compound; symmetry; method; result
niobium dicarbide; P6/mmm; DFT (PBEsol); volume 8.7 Å³ per atom
Cl4NaTl; P4/nbm; DFT (r2SCAN); "density 3.50 g/cm³; energy above competing phases 76 meV/atom; cohesive energy 2.60 eV/atom"